Computed values

- monoclinic Ba4ErRu3O12 (C2/m, monoclinic): r2SCAN conventional cell volume 576.8 Å³, number of formula units Z 2
- Al2TaNbO8 (Cm): MACE-MPA-0 (machine-learned potential) conventional cell volume 296.8 Å³, number of formula units Z 2
- G-phase MnAl12: r2SCAN+rVV10 conventional cell volume (Z = 2) 404.8 Å³
- VBe2C2 (P63/mmc): r2SCAN conventional cell volume 76.40 Å³, number of formula units Z 2, volume per atom 7.640 Å³
- tetragonal Zr3W2N3 (P4/nmm, tetragonal): r2SCAN conventional cell volume (Z = 2) 209.6 Å³
- orthorhombic LiBaHoTe3 (Cmcm, orthorhombic): r2SCAN+rVV10 conventional cell volume 759.6 Å³, number of atoms in the cell 24, volume per atom 31.65 Å³
- rhombohedral In5P2As2Sb (R3m, rhombohedral): GFN1-xTB (tight binding) conventional cell volume (hexagonal axes) 854.8 Å³, number of atoms in the cell 30, volume per atom 28.49 Å³
- SrPtTeO6 (P312): N12 conventional cell volume 126.6 Å³, number of formula units Z 1
- tetragonal Li2GaScO4 (I-4, tetragonal): r2SCAN conventional cell volume 184.3 Å³, number of formula units Z 2
- cubic BaSrAuSb (F-43m, cubic): PBEsol conventional cell volume (16 atoms) 502.0 Å³, volume per atom 31.37 Å³
- trigonal AlIn5N6 (P31m, trigonal): r2SCAN conventional cell volume 175.0 Å³, number of atoms in the cell 12
- monoclinic Sr4Pd3AuZn4 (Pm, monoclinic): PET-OMat-S (machine-learned potential) conventional cell volume 280.0 Å³, number of atoms in the cell 12
- ThNCl (R-3m): PBEsol conventional cell volume (hexagonal axes) 408.3 Å³, number of atoms in the cell 18, volume per atom 22.69 Å³
- monoclinic Pm4NiO7 (C2/m, monoclinic): r2SCAN conventional cell volume (24 atoms) 332.4 Å³
- hexagonal CdYZn4 (P6/mmm, hexagonal): r2SCAN conventional cell volume 109.4 Å³, number of atoms in the cell 6
- theta-TaN (P-6m2): LDA conventional cell volume (2 atoms) 20.72 Å³
- La2AsSe (P4/mmm): PET-OMat-S (machine-learned potential) conventional cell volume 116.0 Å³, number of formula units Z 1
- RbTlGeCl5Br (Imm2): rev-vdW-DF2 conventional cell volume 494.2 Å³, number of formula units Z 2, volume per atom 27.45 Å³
- rhombohedral SnGeSSe (R3m, rhombohedral): r2SCAN conventional cell volume (hexagonal axes) 295.8 Å³, number of formula units Z 3, volume per atom 24.65 Å³
- rock-salt PbTe (Fm-3m): r2SCAN conventional cell volume (8 atoms) 277.7 Å³, volume per atom 34.71 Å³
- Ba16CuAl6TaSb8S40 (Cm): HSEsol conventional cell volume (144 atoms) 3787 Å³, volume per atom 26.30 Å³
- MgZrFe4 (F-43m): r2SCAN conventional cell volume (Z = 4) 346.8 Å³
- hexagonal Ca6NiCu5As6 (P-62m, hexagonal): HSE06 conventional cell volume 365.6 Å³, number of atoms in the cell 18
- triclinic C10H8Br2F2Sb2Pt (P-1, triclinic): r2SCAN+D3(BJ) conventional cell volume 337.1 Å³, number of atoms in the cell 25